Simulation summary

compound	space group	observed	functional	vibrational entropy S_vib at T = 50 K [J/(mol K)]	vibrational entropy S_vib at T = 100 K [J/(mol K)]	vibrational entropy S_vib at T = 200 K [J/(mol K)]	vibrational entropy S_vib at T = 298 K [J/(mol K)]	vibrational entropy S_vib at T = 600 K [J/(mol K)]	vibrational entropy S_vib at T = 1000 K [J/(mol K)]
VAsO4	P21/c	-	r²SCAN	5.4	23.4	66.6	104.4	190.2	262.2
CoWP2	P63/mmc	-	r²SCAN	4.8	22.4	62.0	94.0	158.4	208.0
NiAl2S4	P4122	-	r²SCAN	6.3	34.3	102.9	158.9	270.9	358.4
TaInS2	P-6m2	-	r²SCAN	21.6	50.8	97.6	131.6	197.2	247.2
face-centered cubic Pd	-	standard entropy = 37.8 J/(mol K) (298 K)	r²SCAN	3.8	13.1	27.4	36.8	53.8	66.5
Ba2La2ZnW2O12	R-3	-	r²SCAN	44	142	321	462	754	986
SrBOF3	P21/c	-	r²SCAN	9.6	34.8	82.8	121.2	205.2	275.4
Mo2O3	R-3c	-	r2SCAN+U	4.0	19.0	56.0	90.0	165.0	226.0
Ag3LiO2	Ibam	-	r²SCAN	28.8	70.2	134.4	183.0	279.6	354.0
Sn3MgTe4	P4/mmm	-	r2SCAN+rVV10	78.4	183.2	311.2	388.8	527.2	628.8
MgHg2CdS4	I-42m	-	r2SCAN+rVV10	66.4	130.4	230.4	300.8	433.6	534.4
Ba4ZrN4	P-1	-	r²SCAN	46.8	117.0	224.1	300.6	447.3	558.9